At the DFT (r2SCAN) level, CoAsS (cobalt arsenide sulfide) (space group Pca21) shows a volume of the unit cell of 171.8 Å³ and a number of atoms in the cell of 12. At the DFT (r2SCAN) level, LiPt2Zn (space group I4/mmm) shows a volume of the unit cell (8 atoms) of 109.2 Å³ and a volume per atom of 13.65 Å³. According to DFT (r2SCAN), NiRuS4 (space group P21/c) has a volume of the unit cell of 181.7 Å³, a number of atoms in the cell of 12 and a volume per atom of 15.14 Å³. At the DFT (r2SCAN) level, Ti3B (space group I4/mmm) shows a volume of the unit cell (16 atoms) of 225.1 Å³.